trigonal BaMg2As2 (0001) grown on tetragonal Sr2ZnN2 (001) by r2SCAN+rVV10 → work of interfacial separation 1.41 J/m², shortest film–substrate distance 2.04 Å, interface dipole potential 2.47 eV
F-43m CdSe(110) on P-4m2 InGaSb2(100) [zincblende (110)] by r2SCAN+rVV10 → work of interfacial separation 1.03 J/m², shortest film–substrate distance 2.67 Å, interface dipole potential 0.343 eV